beryl (Be3Al2Si6O18) by r²SCANh -> unit-cell volume (Z = 2) 672.8 Å³
C2H6Cl5SeTa [Cmc21] by MACE-MPA-0+D3(BJ) (machine-learned potential) -> unit cell volume 1074 Å³, number of atoms in the cell 60
Ag3Zn6Ga2BO12 [I222] by SOGGA11 -> cell volume V 590.1 Å³, number of atoms in the cell 48
LaRhIrAs2 [P4/nmm] by DFT (r2SCAN) -> unit-cell volume 187.8 Å³, number of formula units Z 2, volume per atom 18.78 Å³
CsTlGeBr4 [I4mm] by r²SCAN+rVV10 -> unit cell volume 503.0 Å³, number of atoms in the cell 14
B4P3N [P-43m] by DFT-LDA -> volume of the conventional unit cell (Z = 1) 78.61 Å³, volume per atom 9.826 Å³
K3Sr5ThF17 [Pm] by DFT (r2SCAN) -> unit cell volume 409.8 Å³, number of atoms in the cell 26
Li4In3CoO8 [C2/m] by PBE+U -> unit-cell volume (32 atoms) 344.3 Å³
Y3PSb2 [Fmmm] by hybrid DFT (HSE06) -> unit cell volume 655.9 Å³, number of atoms in the cell 24, volume per atom 27.33 Å³
Li7Pb2 [Cmmm] by DFT (PBE) -> cell volume V (36 atoms) 673.8 Å³
BeHg2Zn2S5 [C2221] by PET-OMAD-S (machine-learned potential) -> volume of the conventional unit cell (Z = 4) 808.9 Å³
MgMn2SnO6 [R3] by MACE-MPA-0 (machine-learned potential) -> cell volume (hexagonal axes) 337.3 Å³, number of atoms in the cell 30
Co4SiP3 [Pm] by DFT (r2SCAN) -> volume of the conventional unit cell 90.08 Å³, number of formula units Z 1
Cu2NiAg [F-43m] by WC -> conventional cell volume 201.5 Å³, number of formula units Z 4
ordered Mg0.25Zn0.75WO4 [C2] by DFT (r2SCAN) -> unit cell volume 528.6 Å³, number of atoms in the cell 48, volume per atom 11.01 Å³
PbSe2 [I4/mcm] by BEEF-vdW -> volume of the unit cell 343.2 Å³, number of formula units Z 4, volume per atom 28.60 Å³